compound; space group; method; result
NbCrAlC; #186; DFT-LDA; "unit-cell volume 98.94 Å³; number of atoms in the cell 8"
cadmium silicon phosphide (CdSiP₂); #33; r2SCAN meta-GGA; "unit-cell volume (Z = 4) 341.0 Å³; volume per atom 21.31 Å³"
CuCoBr₄; #10; r2SCAN meta-GGA; "unit-cell volume 154.0 Å³; number of formula units Z 1"
VAlSi14C16; P3m1; r2SCAN meta-GGA; unit-cell volume (Z = 1) 336.6 Å³
Li₃Ag; #194; GGA-PBEsol; unit-cell volume (8 atoms) 130.7 Å³
Mg2O; Fm-3m; r2SCAN meta-GGA; "unit-cell volume 170.2 Å³; number of atoms in the cell 12"
Hf₂VPtSi₄; #6; PET-MAD-S 1.6 (machine-learned potential); "unit-cell volume (Z = 1) 125.9 Å³; volume per atom 15.74 Å³"
Lu₂Nb₄Ga₃C₃; #63; r2SCAN meta-GGA; "unit-cell volume (Z = 4) 744.5 Å³; volume per atom 15.51 Å³"
L12 Ni₃Sn; #221; r2SCAN meta-GGA; unit-cell volume (Z = 1) 50.17 Å³
Sn₈S₂Se₃Te₃; #25; SevenNet-l3i5 (machine-learned potential); "unit-cell volume 470.0 Å³; number of formula units Z 1; volume per atom 29.38 Å³"
HgInNO; #26; HSE06 hybrid DFT; unit-cell volume (8 atoms) 133.2 Å³
TiMo₂Zr₆N₃; #12; HSE06 hybrid DFT; "unit-cell volume (Z = 2) 398.3 Å³; volume per atom 16.60 Å³"
Ge₅SeS₄; #12; r2SCAN+rVV10; "unit-cell volume 398.2 Å³; number of formula units Z 2"
Ta₂Cu₃; #129; GGA-PBEsol; "unit-cell volume 139.7 Å³; number of atoms in the cell 10"
V14CrIr; Cmmm; r2SCAN meta-GGA; "unit-cell volume 421.1 Å³; number of formula units Z 2"
SrGe₃S₄; #6; r2SCAN+rVV10; "unit-cell volume 175.0 Å³; number of atoms in the cell 8"
CsCr₃Se₃; #176; r2SCAN meta-GGA; "unit-cell volume 365.7 Å³; number of atoms in the cell 14; volume per atom 26.12 Å³"
K₄ThSe₄; #12; r2SCAN meta-GGA; "unit-cell volume 670.7 Å³; number of formula units Z 2"
MgGa₂GeMo₂O₁₀; #13; r2SCAN meta-GGA; unit-cell volume (32 atoms) 337.0 Å³
Cu2HgSiO4; Pmn21; GGA-PBEsol; "unit-cell volume 190.6 Å³; number of formula units Z 2"
RbPb2YCl8; P2/m; r2SCAN+rVV10; "unit-cell volume 381.8 Å³; number of atoms in the cell 12"
TiCu₂Al₄; #160; r2SCAN meta-GGA; "unit-cell volume (hexagonal axes, Z = 3) 310.5 Å³; volume per atom 14.79 Å³"
CoRhSi; Cmcm; r2SCAN meta-GGA; "unit-cell volume (12 atoms) 145.6 Å³; volume per atom 12.13 Å³"
WRu₂Ge; #123; r2SCAN+D3(BJ)-ATM+SOC; unit-cell volume (4 atoms) 55.88 Å³